First-principles data

Ba3MgO in Pm-3m
functional: AM05
conventional cell volume (5 atoms): 167.4 Å³
volume per atom: 33.47 Å³

CdPd in Pm-3m
functional: DFT-LDA
conventional cell volume: 32.02 Å³
number of formula units Z: 1
volume per atom: 16.01 Å³

PbZnSe2 in Cm
functional: BEEF-vdW
conventional cell volume (Z = 4): 494.9 Å³
volume per atom: 30.93 Å³

Ni6GeSi in P4/mmm
functional: PET-OMat-S (machine-learned potential)
conventional cell volume: 88.24 Å³
number of atoms in the cell: 8

YTi2Fe3 in P4/mmm
functional: DFT-LDA
conventional cell volume (6 atoms): 81.13 Å³

Ba2Pd4Zn3Ga in P-4m2
functional: DFT (r2SCAN)
conventional cell volume (10 atoms): 211.1 Å³

ZrCu2Al5 in I4/mmm
functional: DFT (r2SCAN)
conventional cell volume: 240.3 Å³
number of atoms in the cell: 16
volume per atom: 15.02 Å³

Sc2Ni3Be14 in R-3m
functional: DFT (PBE)
conventional cell volume (hexagonal axes): 569.4 Å³
number of atoms in the cell: 57
volume per atom: 9.990 Å³

LiZrIrSn in F-43m
functional: r2SCANh
conventional cell volume: 267.4 Å³
number of atoms in the cell: 16
volume per atom: 16.71 Å³

Tl2IBr in P4/mmm
functional: DFT-LDA
conventional cell volume (4 atoms): 144.6 Å³

CrVO3(AsO4) in P1
functional: DFT (r2SCAN)
conventional cell volume: 122.6 Å³
number of formula units Z: 1
volume per atom: 12.26 Å³

LiP3 in Pmn21
functional: r2SCAN+rVV10
conventional cell volume: 462.2 Å³
number of formula units Z: 6